Computed values

Q: What does r²SCAN with HSE06 band edges give for the Li_i defect in β-K2CO3 (in the growth that favours it most) (remark: further charges may be stable)?
A: The formation energy with the Fermi level at midgap is 0.62 eV.

Q: What does r²SCAN+rVV10 with HSE06 band edges give for the Al_Mg defect in ordered Mg0.25Cd0.75S [P-43m] (in the growth that favours it most)?
A: The formation energy with the Fermi level at midgap is -0.76 eV.

Q: What does r²SCAN with HSE06 band edges give for the Se_Al defect in Al2GeSe [I-42d] (in the growth that favours it most) (remark: further charges may be stable)?
A: The formation energy with the Fermi level at midgap is 3.00 eV.

Task: estimate the r²SCAN+rVV10 with HSE06 band edges result for the V_Se defect in ordered Sb2Se2.25S0.75 [P-1] (site 2i at 0.02 0.31 0.79, in the growth that favours it most) (remark: further charges may be stable).
Answer: formation energy with the Fermi level at midgap 0.87 eV

Task: estimate the r²SCAN with HSE06 band edges result for the P_S defect in beta-LaS2 (site 4c at 0.39 0.25 0.14, in the growth that favours it most) (remark: further charges may be stable).
Answer: formation energy with the Fermi level at midgap 1.35 eV

Task: estimate the r²SCAN with HSE06 band edges result for the O_P defect in Sr3Al2P4 [C2/c] (site 8f at 0.16 0.08 0.58, in the growth that favours it most).
Answer: formation energy with the Fermi level at midgap 1.06 eV

Q: What does r²SCAN with HSE06 band edges give for the Zr_Ba defect in BaZrO3 [I4/mcm] (in the growth that favours it most) (remark: further charges may be stable)?
A: The formation energy with the Fermi level at midgap is -0.80 eV.

Task: estimate the r²SCAN with HSE06 band edges result for the H_i defect in CaFe2O4-type BaLa2O4 (in the growth that favours it most) (remark: further charges may be stable).
Answer: formation energy with the Fermi level at midgap 0.32 eV

Q: What does r²SCAN with HSE06 band edges give for Be vacancy in BeGeN2 [I-42d] (in equilibrium with the phases into which the crystal would decompose)?
A: The formation energy with the Fermi level at midgap is 4.79 eV.

Q: What does r²SCAN with HSE06 band edges give for the Ag_Zn defect in wurtzite-kesterite Ag2ZnSiS4 (in the growth that favours it most) (remark: further charges may be stable)?
A: The formation energy with the Fermi level at midgap is -0.16 eV.

Q: What does r²SCAN+rVV10 with HSE06 band edges give for the Mg_Al defect in ordered AlSb0.5As0.5 [I-42d] (in the growth that favours it most)?
A: The formation energy with the Fermi level at midgap is 0.39 eV.

Q: What does r²SCAN with HSE06 band edges give for the Mg_Cu defect in CuInHfS4 [Imma] (in the growth that favours it most) (remark: further charges may be stable)?
A: The formation energy with the Fermi level at midgap is -0.36 eV.

Q: What does r²SCAN with HSE06 band edges give for the F_Se defect in BaB2Se6 [Cmce] (site 16g at 0.21 0.19 0.59, in the growth that favours it most)?
A: The formation energy with the Fermi level at midgap is 1.05 eV.

Task: estimate the r²SCAN with HSE06 band edges result for the Fe_Zn defect in SrZnPF [P4/nmm] (in the growth that favours it most).
Answer: formation energy with the Fermi level at midgap 0.48 eV

Q: What does r²SCAN with HSE06 band edges give for the La_Sr defect in Sr2Zr3O8 [C2/m] (in the growth that favours it most) (remark: further charges may be stable)?
A: The formation energy with the Fermi level at midgap is -1.90 eV.

Task: estimate the r²SCAN+rVV10 with HSE06 band edges result for the N_Se defect in RbAgSe4 [P212121] (site 4a at 0.14 0.36 0.82, in the growth that favours it most).
Answer: formation energy with the Fermi level at midgap 3.27 eV

Task: estimate the r²SCAN with HSE06 band edges result for the Li_Na defect in Na2Li(NH2)3 [P42/m] (site 2a at 0 0 0, in equilibrium with the phases into which the crystal would decompose) (remark: further charges may be stable).
Answer: formation energy with the Fermi level at midgap 0.38 eV

Task: estimate the r²SCAN with HSE06 band edges result for the F_O defect in Sr3WO6 [R-3] (site 18f at 0.03 0.18 0.41, in the growth that favours it most) (remark: further charges may be stable).
Answer: formation energy with the Fermi level at midgap -0.52 eV

Task: estimate the r²SCAN+rVV10 with HSE06 band edges result for the Li_Cd defect in ordered Mg0.4Cd0.6Te0.2S0.8 [I-4m2] (site 2a at 0 0 0, in the growth that favours it most).
Answer: formation energy with the Fermi level at midgap 0.15 eV

Q: What does r²SCAN with HSE06 band edges give for substitutional vanadium on the Cu site in YCuOSe [P4/nmm] (in the growth that favours it most)?
A: The formation energy with the Fermi level at midgap is 3.16 eV.

Q: What does r²SCAN with HSE06 band edges give for the C_O defect in Sn5W8O22 [P63/m] (site 12i at 0.13 0.72 0.0, in the growth that favours it most)?
A: The formation energy with the Fermi level at midgap is 3.91 eV.

Task: estimate the r²SCAN+rVV10 with HSE06 band edges result for the Pr_Na defect in Na14Mg2Te9 [P-3] (site 6g at 0.02 0.35 0.09, in the growth that favours it most) (remark: further charges may be stable).
Answer: formation energy with the Fermi level at midgap 0.84 eV

Task: estimate the r²SCAN with HSE06 band edges result for Li on Zn's site in MgZn3Se4 [P-43m] (in the growth that favours it most) (remark: further charges may be stable).
Answer: formation energy with the Fermi level at midgap 0.07 eV

Task: estimate the r²SCAN with HSE06 band edges result for the Al_Ca defect in CaAl4S7 [Pmn21] (in the growth that favours it most).
Answer: formation energy with the Fermi level at midgap 0.83 eV